## GaN, palladium in an interstitial position (Pd_i)
DFT-HSE06 results
remark: further charges may be stable
trap level E_t − E_v (3+/2+): 0.25 eV
trap depth E_c − E_t (3+/2+): 2.95 eV
trap level E_t − E_v (2+/1+): 0.77 eV
trap depth E_c − E_t (2+/1+): 2.43 eV
trap level E_t − E_v (1+/0): 0.82 eV
trap depth E_c − E_t (1+/0): 2.38 eV

## Lu2ZrO5 (Cmcm, no. 63), hydrogen in an interstitial position (H_i)
DFT-HSE06 results
remark: further charges may be stable
trap level E_t − E_v (1+/1−): 4.04 eV
trap depth E_c − E_t (1+/1−): 1.76 eV

## wurtzite BeSe, substitutional gallium impurity at the beryllium site (Ga_Be)
DFT-HSE06 results
trap level E_t − E_v (1+/0): 2.92 eV
trap depth E_c − E_t (1+/0): 1.20 eV
trap level E_t − E_v (0/1−): 2.95 eV
trap depth E_c − E_t (0/1−): 1.17 eV

## hexagonal ZnTiO3, substitutional aluminum impurity at the zinc site (Al_Zn)
r²SCAN with HSE06 band edges results
remark: further charges may be stable
trap level E_t − E_v (1+/0): 4.07 eV
trap depth E_c − E_t (1+/0): 0.70 eV

## Bi2Te3 (C2/m, no. 12), substitutional zirconium impurity at the bismuth site (Zr_Bi), 4i Wyckoff site with reduced coordinates (0.23, 0, 0.69)
DFT-HSE06 results
trap level E_t − E_v (1+/0): 0.54 eV
trap depth E_c − E_t (1+/0): 0.00 eV

## Sr2NF (Fd-3m, no. 227), hydrogen in an interstitial position (H_i)
DFT-HSE06 results
trap level E_t − E_v (1+/1−): 1.47 eV
trap depth E_c − E_t (1+/1−): 0.98 eV

## Mg2ZnO3 (Cmc21, no. 36), native zinc interstitial (Zn_i)
DFT-HSE06 results
remark: further charges may be stable
trap level E_t − E_v (2+/1+): 3.63 eV
trap depth E_c − E_t (2+/1+): 0.67 eV

## In(SeO3)(OH) (P-1), F on O's site, site 2i at 0.35 0.88 0.31
r²SCAN with HSE06 band edges results
remark: further charges may be stable
trap level E_t − E_v (1+/0): 3.32 eV
trap depth E_c − E_t (1+/0): 1.85 eV
trap level E_t − E_v (0/1−): 3.46 eV
trap depth E_c − E_t (0/1−): 1.71 eV

## Cd2OSe (I-42d, no. 122), cadmium vacancy (V_Cd)
r²SCAN with HSE06 band edges results
remark: further charges may be stable
trap level E_t − E_v (4+/2+): 0.17 eV
trap depth E_c − E_t (4+/2+): 0.67 eV
trap level E_t − E_v (2+/0): 0.74 eV
trap depth E_c − E_t (2+/0): 0.10 eV

## α-YSF, substitutional nitrogen impurity at the sulfur site (N_S)
r²SCAN with HSE06 band edges results
trap level E_t − E_v (2+/1+): 0.75 eV
trap depth E_c − E_t (2+/1+): 1.53 eV
trap level E_t − E_v (1+/1−): 0.89 eV
trap depth E_c − E_t (1+/1−): 1.39 eV

## BaTi2F10 (C2/c), Ga on Ti's site
r²SCAN with HSE06 band edges results
remark: further charges may be stable
trap level E_t − E_v (1+/0): 1.84 eV
trap depth E_c − E_t (1+/0): 4.36 eV
trap level E_t − E_v (0/1−): 2.15 eV
trap depth E_c − E_t (0/1−): 4.05 eV

## CaAgSbTe3 (P21/m, no. 11), calcium antisite on the antimony site (Ca_Sb)
r²SCAN+rVV10 with HSE06 band edges results
trap level E_t − E_v (0/1−): 0.00 eV
trap depth E_c − E_t (0/1−): 1.21 eV

## Sr(NO3)2 (Pa-3, no. 205), substitutional fluorine impurity at the oxygen site (F_O)
DD-RSH-CAM results
trap level E_t − E_v (1+/0): 4.01 eV
trap depth E_c − E_t (1+/0): 5.26 eV
trap level E_t − E_v (0/1−): 4.70 eV
trap depth E_c − E_t (0/1−): 4.56 eV

## RbDyO2 (R-3m, no. 166), dysprosium vacancy (V_Dy)
r²SCAN with HSE06 band edges results
remark: 4f levels left out
trap level E_t − E_v (2−/3−): 2.02 eV
trap depth E_c − E_t (2−/3−): 3.06 eV

## Zn3SeS2 (Cc, no. 9), native selenium interstitial (Se_i)
r²SCAN with HSE06 band edges results
trap level E_t − E_v (2+/1+): 0.27 eV
trap depth E_c − E_t (2+/1+): 2.71 eV
trap level E_t − E_v (1+/0): 0.69 eV
trap depth E_c − E_t (1+/0): 2.29 eV
trap level E_t − E_v (0/2−): 2.97 eV
trap depth E_c − E_t (0/2−): 0.02 eV

## Ruddlesden-Popper SrLa2Al2O7, strontium vacancy (V_Sr)
DD-RSH-CAM results
trap level E_t − E_v (1−/2−): 1.57 eV
trap depth E_c − E_t (1−/2−): 4.07 eV

## Cu2AlBS4 (I-4), Gd on Cu's site, site 2c at 0 0.5 0.25
r²SCAN with HSE06 band edges results
remark: 4f levels left out
trap level E_t − E_v (1+/0): 2.23 eV
trap level E_t − E_v (0/1−): 2.81 eV
trap level E_t − E_v (1−/2−): 2.84 eV

## Ba3W2O9 (R-3c, no. 167), substitutional chlorine impurity at the oxygen site (Cl_O), Wyckoff position 18e at (0.85, 0, 0.25)
r²SCAN with HSE06 band edges results
remark: further charges may be stable
trap level E_t − E_v (1+/0): 3.91 eV
trap depth E_c − E_t (1+/0): 1.10 eV

## Ca2Pt3O8 (R-3m, no. 166), substitutional lanthanum impurity at the calcium site (La_Ca)
r²SCAN with HSE06 band edges results
remark: further charges may be stable
trap level E_t − E_v (1+/0): 1.94 eV
trap depth E_c − E_t (1+/0): 0.97 eV

## double perovskite Sr2InTaO6, tantalum vacancy (V_Ta)
DD-RSH-CAM results
trap level E_t − E_v (0/1−): 2.69 eV
trap depth E_c − E_t (0/1−): 4.55 eV
trap level E_t − E_v (1−/5−): 3.35 eV
trap depth E_c − E_t (1−/5−): 3.90 eV

## CsK2Ho(PO4)2 (P-3m1, no. 164), substitutional nitrogen impurity at the oxygen site (N_O), 6i Wyckoff site with reduced coordinates (0.18, 0.82, 0.66)
r²SCAN with HSE06 band edges results
remark: 4f levels left out
trap level E_t − E_v (1+/0): 1.18 eV
trap depth E_c − E_t (1+/0): 5.62 eV
trap level E_t − E_v (0/1−): 2.72 eV
trap depth E_c − E_t (0/1−): 4.08 eV

## monoclinic Ba2MgSi2O7, substitutional aluminum impurity at the magnesium site (Al_Mg)
r²SCAN with HSE06 band edges results
trap level E_t − E_v (1+/0): 5.70 eV
trap depth E_c − E_t (1+/0): 0.55 eV

## monoclinic HfO2, carbon–carbon complex (C_O–C_O)
DFT-HSE06 results
remark: a level of C_O–C_O may be missing
trap level E_t − E_v (1−/2−): 4.26 eV
trap depth E_c − E_t (1−/2−): 1.42 eV
trap level E_t − E_v (2−/4−): 4.77 eV
trap depth E_c − E_t (2−/4−): 0.92 eV

## wurtzite-stannite Cu2CdSiSe4, silicon antisite on the copper site (Si_Cu)
r²SCAN with HSE06 band edges results
remark: further charges may be stable
trap level E_t − E_v (3+/1+): 0.28 eV
trap depth E_c − E_t (3+/1+): 1.29 eV
trap level E_t − E_v (1+/0): 1.45 eV
trap depth E_c − E_t (1+/0): 0.12 eV

## AlSiP3 (Pnma, no. 62), substitutional oxygen impurity at the phosphorus site (O_P), on the 4c site with fractional coordinates (0.11, 0.25, 0.09)
DFT-HSE06 results
trap level E_t − E_v (1+/0): 0.86 eV
trap depth E_c − E_t (1+/0): 0.01 eV

## ceria (CeO2) (Fm-3m), O vacancy
DD-RSH-CAM results
remark: further charges may be stable
trap level E_t − E_v (2+/1+): 3.35 eV
trap depth E_c − E_t (2+/1+): 1.59 eV

## α-NdB₃O₆, substitutional Co on the Nd site
r²SCAN with HSE06 band edges results
remark: further charges may be stable; 4f levels left out
trap level E_t − E_v (0/1−): 1.68 eV
trap depth E_c − E_t (0/1−): 5.71 eV
trap level E_t − E_v (1−/2−): 5.44 eV
trap depth E_c − E_t (1−/2−): 1.94 eV
trap level E_t − E_v (2−/4−): 6.15 eV
trap depth E_c − E_t (2−/4−): 1.23 eV

## Li4SeO5 (C2/c, no. 15), native oxygen interstitial (O_i)
r²SCAN with HSE06 band edges results
trap level E_t − E_v (1−/2−): 2.99 eV
trap depth E_c − E_t (1−/2−): 1.81 eV

## Bi2TeO6 (P21/c, no. 14), substitutional tin impurity at the bismuth site (Sn_Bi)
DFT-HSE06 results
remark: further charges may be stable
trap level E_t − E_v (1+/1−): 2.48 eV
trap depth E_c − E_t (1+/1−): 2.43 eV

## zircon-type ScVO4 (I41/amd), Sc on V's site
r²SCAN with HSE06 band edges results
trap level E_t − E_v (4+/3+): 0.07 eV
trap depth E_c − E_t (4+/3+): 4.10 eV
trap level E_t − E_v (3+/1+): 1.20 eV
trap depth E_c − E_t (3+/1+): 2.97 eV

## alpha-BeI2 (Ibam), Fe on Be's site
DD-RSH-CAM results
trap level E_t − E_v (1+/0): 0.61 eV
trap depth E_c − E_t (1+/0): 5.28 eV
trap level E_t − E_v (0/1−): 5.29 eV
trap depth E_c − E_t (0/1−): 0.59 eV

## ZnAlAsS (R3m, no. 160), sulfur vacancy (V_S)
r²SCAN with HSE06 band edges results
remark: further charges may be stable
trap level E_t − E_v (2+/0): 0.77 eV
trap depth E_c − E_t (2+/0): 1.50 eV
trap level E_t − E_v (0/2−): 1.83 eV
trap depth E_c − E_t (0/2−): 0.44 eV